Calculated properties

r²SCAN gives rhombohedral Zn4AgAu2 (R-3m) a volume of 17 Å^3/atom.
r²SCAN gives monoclinic ErYO4H2 (Pm) a shortest O–H distance of 0.96 Å, a shortest Er–O distance of 2.24 Å and a shortest Y–O distance of 2.26 Å.
r²SCAN gives W/ZnS(110) an areal energy density of the interface of 1.85 J/m2.
HSE gives trigonal Rh2CaP2 (P3221) a calculated direct gap E_g^dir of 0.70 eV, a calculated electronic band gap E_g with SOC included of 0.41 eV and a calculated minimum direct band gap with spin-orbit coupling of 0.63 eV.
DFT-LDA predicts that a neutral vacancy on the hafnium sublattice (VHf) in tetragonal RhHf5Sb2 (I4/mcm) (μ_Hf at the Hf-rich limit) has a defect formation enthalpy ΔH_f of 1.2 eV.
r²SCAN predicts that Ta6Nb5Rh (Immm) has a reflectivity for light of wavelength 450 nm of 53 %, a reflectivity for light of wavelength 550 nm of 57 %, a reflectivity for light of wavelength 633 nm of 62 % and a reflectivity for light of wavelength 650 nm of 63 %.
r²SCAN predicts that Mg6HgCd2 (P-62m) has a volume of 21 Å^3/atom.
HSE predicts that monoclinic HgAg2SiSeS3 (Cm) has a calculated direct gap E_g^dir of 1.54 eV, a ρ of 5.50 g cm⁻³ and an energy above the lowest-energy combination of other phases of 26 meV atom⁻¹.